{"formula": "Sn2GeF8", "sg": "C2/m", "xc": "r2SCAN+rVV10", "field gradient Vzz (Sn) [×10²¹ V/m²]": -23.4, "field gradient's asymmetry (Sn)": 0.20, "field gradient Vzz (Ge) [×10²¹ V/m²]": -1.72, "field gradient's asymmetry (Ge)": 0.18, "quadrupole coupling size (Ge) [MHz]": 8.15, "highest NQR line (Ge) [MHz]": 1.35}
{"formula": "half-Heusler LiMgBi", "xc": "r2SCAN+rVV10 and r2SCAN", "elastic constant (C11) [GPa]": 63.9, "elastic constant (C12) [GPa]": 21.8, "elastic constant (C44) [GPa]": 29.1}
{"formula": "LaScGa6", "sg": "P4/mmm", "case": "neutral interstitial N (N_i), supercell size: 32 atoms", "xc": "DFT-HSE06", "density of states within about 0.4 eV of the Fermi level [states/eV per atom]": 0.363}
{"formula": "1L WS2 in contact with Au(111)", "xc": "r2SCAN+rVV10", "unrelaxed work of separation [J/m²]": 0.584, "spacing [Å]": 2.914, "work function of the contact [eV]": 5.280, "change of vacuum level on adding the sheet [eV]": -0.636}
{"formula": "Ba2SrC4N2", "sg": "P21/c", "case": "temperature: 900, bands: hse06, carriers: electrons, doping: 19", "xc": "r2SCAN's bands fitted to HSE06's (with spin-orbit coupling)", "band gap of the bands used, in HSE06 with spin-orbit coupling [eV]": 2.98}
{"formula": "SrGdAuTe2Se", "sg": "Cmcm", "xc": "r2SCAN+rVV10", "sizes of spin moments (with spin-orbit coupling, Gd) [μB]": 6.97}
{"formula": "LiYTe2", "sg": "P3m1", "xc": "DFT-PBEsol", "lowest optical phonon at the zone centre (negative if imaginary) [cm⁻¹]": 78.72, "mean electronic relative permittivity": 7.574, "mean lattice thermal conductivity at 300 K [W/(m K)]": 4.224, "lattice thermal conductivity across the c axis at 300 K [W/(m K)]": 5.434, "lattice thermal conductivity along the c axis at 300 K [W/(m K)]": 1.806, "mean lattice thermal conductivity at 300 K with a single isotope of each element [W/(m K)]": 4.273}
{"formula": "Sb2Te3", "sg": "P21/m", "xc": "r2SCAN+D4", "hole mass (harmonic mean over directions) [m_e]": 0.446, "median energy of the optical transitions [eV]": 1.628, "measured": "Sb2Te3 (R-3m): hole mass = 0.34 m_e (lower valence band, pocket principal axis m2)"}
{"formula": "CaAgSn3", "sg": "Cm", "xc": "DFT-r2SCAN", "permittivity at 633 nm (ε1)": 0.00, "permittivity at 633 nm (ε2)": 22}
{"formula": "Y4ZnSe2S", "sg": "P2/m", "xc": "DFT-r2SCAN", "plasma frequency [eV]": 2.73, "rms Fermi velocity [×10⁵ m/s]": 4.57, "resistivity times mean free path [×10⁻¹⁶ Ω m²]": 31.7, "lowest plasma frequency [eV]": 2.46, "highest plasma frequency [eV]": 3.04, "resistivity times mean free path along best axis [×10⁻¹⁶ Ω m²]": 26.9}
{"formula": "Na2NiZr(P2O7)2", "sg": "P1", "xc": "r2SCAN+U shifted to the HSE06 gap", "onset of direct absorption at 1 per μm [eV]": 5.70, "calculated onset above band gap [eV]": 0.10, "onset of direct absorption at 10 per μm [eV]": 6.16, "direct absorption at 589 nm [per μm]": 0.00, "efficiency of an ideal solar cell 0.5 μm thick by direct absorption [%]": 0.0}
{"formula": "Tl3Cu3Ta2S8", "sg": "C2", "case": "Cu-on-Ta antisite (Cu_Ta)", "xc": "DD-RSH-CAM", "transition level above valence band (+1/-1) [eV]": 1.18, "transition level below conduction band (+1/-1) [eV]": 1.92, "transition level above valence band (-1/-2) [eV]": 1.55, "transition level below conduction band (-1/-2) [eV]": 1.55, "transition level above valence band (-2/-3) [eV]": 1.79, "transition level below conduction band (-2/-3) [eV]": 1.31}
{"formula": "Tb2Ru2O7", "sg": "Fd-3m", "xc": "r2SCAN+U", "energy of formation [eV per atom]": -2.47}
{"formula": "Rb2BaZn2O4", "sg": "C2/m", "xc": "r2SCAN shifted to the HSE06 gap", "onset of direct absorption at 1 per μm [eV]": 3.54, "calculated onset above band gap [eV]": 0.27, "onset of direct absorption at 10 per μm [eV]": 4.64, "direct absorption at 589 nm [per μm]": 0.00, "efficiency of an ideal solar cell 0.5 μm thick by direct absorption [%]": 1.0}
{"formula": "Ba2ZnS3", "sg": "Pnma", "case": "at 600 K", "xc": "r2SCAN+rVV10", "frequency below which heat is carried in 100 nm grains (50%) [cm-1]": 44, "frequency below which heat is carried in 100 nm grains (90%) [cm-1]": 101}
{"formula": "ZnTiO3", "sg": "P-1", "xc": "DFT-PBEsol", "calculated band gap [eV]": 3.23, "measured": "ZnTiO3 (R-3): band gap = 3.06 eV"}
{"formula": "Pd6CuAg2", "sg": "C2/m", "xc": "DFT-r2SCAN", "remark": "metallic, and in good metals electrons carry most of the heat", "bulk over shear modulus": 3.30, "longitudinal sound speed [km/s]": 4.46, "transverse sound speed [km/s]": 2.07, "mean sound speed [km/s]": 2.33, "Debye temperature [K]": 281, "minimum lattice thermal conductivity [W/(m K)]": 0.78}
{"formula": "Ba2CoTeO6", "sg": "Fm-3m", "case": "at 300 K", "xc": "r2SCAN+U", "frequency below which heat is carried in 100 nm grains (50%) [cm-1]": 87, "frequency below which heat is carried in 100 nm grains (90%) [cm-1]": 357}
{"formula": "Li3NbO3", "sg": "P63/mmc", "xc": "DFT-r2SCAN", "energy of formation [eV per atom]": -2.12}
{"formula": "C5H8N2O3", "sg": "P21", "xc": "r2SCAN+rVV10", "volume [Å³ per atom]": 8.1}
{"formula": "Cd3Te2S", "sg": "P3m1", "case": "temperature: 300 K", "xc": "r2SCAN+rVV10", "frequency below which heat is carried in 100 nm grains (50%) [cm-1]": 33, "frequency below which heat is carried in 100 nm grains (90%) [cm-1]": 85}
{"formula": "Mg5Ni6Al", "sg": "Immm", "xc": "DFT-r2SCAN", "net moment [μB per atom]": 0.13}
{"formula": "Y6PN2S3", "sg": "C2/m", "xc": "DFT-r2SCAN", "reflectance (450 nm) [%]": 16, "reflectance (550 nm) [%]": 11, "reflectance (633 nm) [%]": 37, "reflectance (650 nm) [%]": 42}
{"formula": "MgGa2O4", "sg": "R3m", "xc": "DFT-r2SCAN", "shear modulus [GPa]": 89.4, "Young's modulus [GPa]": 231, "Poisson ratio": 0.29, "density [g/cm³]": 5.28, "hydrostatic bulk modulus [GPa]": 187, "universal anisotropy index": 0.76, "measured": "MgGa2O4 (inverse spinel, Fd-3m): density = 5.33 g/cm³; MgGa2O4 (spinel, Fd-3m): bulk modulus = 192 GPa (single crystal, 298 K, calculated from measured stiffnesses)"}
{"formula": "ZrTi2N3", "sg": "I4/mmm", "case": "uniaxial ε_[110] = -2.25%, ε⊥ = 0", "xc": "DFT-PBEsol", "density of states within about 0.2 eV of the Fermi level [states/eV per atom]": 0.376, "energy relative to the unstrained cell [meV/atom]": 10.34, "uniaxial stress, positive in tension [GPa]": -14.99}
{"formula": "InGa2Te4", "sg": "I-42m", "xc": "r2SCAN+rVV10", "permittivity at 633 nm (ε1)": 10, "permittivity at 633 nm (ε2)": 1.9}
{"formula": "cubic Rb2TeI6", "xc": "r2SCAN+D3", "volume [Å³ per atom]": 43.7}
{"formula": "Mn3N4", "sg": "Pnma", "xc": "DFT-r2SCAN", "calculated band gap [eV]": 0.00}
{"formula": "Y2CuGa", "sg": "Fm-3m", "xc": "DFT-HSE06", "density of states within about 0.2 eV of the Fermi level [states/eV per atom]": 0.511, "mean Fermi velocity [10⁵ m/s]": 3.763, "shear modulus (Hill average) [GPa]": 42.29, "Young's modulus (Hill average) [GPa]": 105.5, "elastic constant C11 [GPa]": 117.5, "elastic constant C12 [GPa]": 45.92}
{"formula": "C20H14ClNO2", "sg": "P-1", "xc": "r2SCAN+rVV10", "field gradient Vzz (N) [×10²¹ V/m²]": -7.55, "field gradient's asymmetry (N)": 0.11, "quadrupole coupling size (N) [MHz]": 3.73, "highest NQR line (N) [MHz]": 2.90, "field gradient Vzz (Cl) [×10²¹ V/m²]": 35.0, "field gradient's asymmetry (Cl)": 0.10}
{"formula": "EuReO4", "sg": "Cmcm", "xc": "DFT-r2SCAN", "states at the Fermi level [per eV per atom]": 0.82}
{"formula": "Sc3Sn", "sg": "Pm-3m", "xc": "DFT-r2SCAN", "wavelength (dip in reflectance) [nm]": 400, "reflectance (dip in reflectance) [%]": 33}